First-principles data

| crystal | space group | functional | remark | result |
|---|---|---|---|---|
| Rb2BaIrO4 | P-4m2 | r2SCAN | - | unit cell volume (8 atoms) 151.2 Å³ |
| U3Pt3Ga8 | Imm2 | r2SCAN | - | unit cell volume (28 atoms) 518.6 Å³ |
| TcRu | P-6m2 | r2SCAN | - | cell volume (2 atoms) 27.64 Å³; volume per atom 13.82 Å³ |
| K2CuNbSe4 | Fddd | PBEsol | - | unit-cell volume (64 atoms) 1800 Å³ |
| W | Im-3m | r2SCAN+D3(BJ)-ATM | - | unit cell volume (2 atoms) 31.63 Å³ |
| KRbAl2Se4 | Pm | PBEsol | - | unit-cell volume 269.2 Å³; number of atoms in the cell 8 |
| PbTi2O6 | P-31m | r2SCAN+rVV10 | - | unit cell volume 101.9 Å³; number of atoms in the cell 9 |
| LuInOSe2 | P4/nmm | r2SCAN+D3(BJ)-ATM | - | volume of the conventional unit cell (10 atoms) 204.2 Å³ |
| MoWSe6 | P4mm | PET-OMAD-S (machine-learned potential) | - | unit cell volume 256.9 Å³; number of formula units Z 1; volume per atom 32.11 Å³ |
| CaPt(CN)4 | I4/m | r2SCAN+rVV10 | - | volume of the unit cell 369.6 Å³; number of atoms in the cell 20 |
| β-Ga2Se3 | - | r2SCAN | - | unit cell volume 503.4 Å³; number of formula units Z 4; volume per atom 25.17 Å³ |
| TmCuIn | P-62m | r2SCAN | - | cell volume 181.6 Å³; number of atoms in the cell 9 |
| AlB2-type TaB2 | - | r2SCAN | - | volume of the conventional unit cell 27.33 Å³; number of atoms in the cell 3 |
| NbSiP | P4/nmm | r2SCAN | - | cell volume V 91.15 Å³; number of formula units Z 2 |
| In4As3Sb | P-43m | LDA | - | unit cell volume 229.1 Å³; number of formula units Z 1 |
| SnGe5Si10 | P1 | PBEsol | - | cell volume V 345.3 Å³; number of formula units Z 1 |
| L12 CrPd3 | Pm-3m | BLYP | not the ground state | conventional cell volume 63.46 Å³; number of atoms in the cell 4; volume per atom 15.86 Å³ |
| ZnBeSe2 | R3m | r2SCAN+rVV10 | - | unit cell volume (hexagonal axes, Z = 3) 236.9 Å³ |
| SnV6O12 | R-3 | r2SCAN+U | - | unit cell volume (hexagonal axes, 57 atoms) 572.9 Å³ |
| LiNb5Ru6 | Immm | r2SCAN | - | volume of the unit cell (24 atoms) 365.5 Å³ |
| Pt5HgP | P4/mmm | r2SCAN | - | conventional cell volume 111.4 Å³; number of formula units Z 1 |
| MgTiGa6 | P4/mmm | r2SCAN | - | conventional cell volume (8 atoms) 130.3 Å³ |
| Zr3Co2Cu3 | P-62m | r2SCAN | - | unit cell volume (Z = 1) 125.4 Å³ |
| CsK2Sb2Br9 | P-3m1 | r2SCAN+rVV10 | - | cell volume (14 atoms) 498.3 Å³ |